First-principles data

Formula  Space group  Theory  Result
Zr₈Pd₃Ag  P4/mmm, #123  DFT-r2SCAN  elastic stiffness C11 200 GPa; elastic stiffness C12 76.5 GPa; elastic stiffness C13 105 GPa; elastic stiffness C33 145 GPa; elastic stiffness C44 65.1 GPa; elastic stiffness C66 43.0 GPa
Tb₁₂Os₅C₁₅  P6̄2m, #189  DFT-r2SCAN  avg. Bader charge (Tb) 1.70 e; avg. Bader charge (Os) -0.05 e; avg. Bader charge (C) -1.34 e